First-principles data

DFT-r2SCAN run on CuPdF4 (Pc) finished: hull distance = 25 meV atom⁻¹, E_coh per atom = 3.52 eV atom⁻¹, crystallographic density Dx = 5.40 g/cm^3
DFT-r2SCAN run on LuAm2TaO6 (P21/c) finished: hull distance = 0.0 meV atom⁻¹, E_coh per atom = 6.71 eV atom⁻¹, crystallographic density Dx = 11.37 g/cm^3, energy of formation including the spin-orbit interaction = -3.290 eV atom⁻¹
DFT-r2SCAN run on IrGeP (Pmn21) finished: hull distance = 10 meV atom⁻¹, E_coh per atom = 5.33 eV atom⁻¹, crystallographic density Dx = 10.29 g/cm^3, energy of formation including the spin-orbit interaction = -0.528 eV atom⁻¹
DFT-r2SCAN run on KCo2Cr3S8 (C2/m) finished: hull distance = 26 meV atom⁻¹, E_coh per atom = 4.09 eV atom⁻¹, crystallographic density Dx = 3.89 g/cm^3
DFT-r2SCAN run on KNa2PbF8 (P2/m) finished: hull distance = 22 meV atom⁻¹, E_coh per atom = 3.50 eV atom⁻¹, crystallographic density Dx = 3.81 g/cm^3, energy of formation including the spin-orbit interaction = -2.405 eV atom⁻¹
DFT-r2SCAN run on lithium calcium borate (LiCaBO3) (Pbca) finished: hull distance = 0.0 meV atom⁻¹, E_coh per atom = 5.94 eV atom⁻¹, crystallographic density Dx = 2.85 g/cm^3
DFT-r2SCAN run on ZnRh2Se4 (Fd-3m) finished: hull distance = 5 meV atom⁻¹, E_coh per atom = 3.81 eV atom⁻¹, crystallographic density Dx = 6.83 g/cm^3
r2SCAN+U run on AgPbPuO5 (C2/c) finished: hull distance = 163 meV atom⁻¹, crystallographic density Dx = 7.86 g/cm^3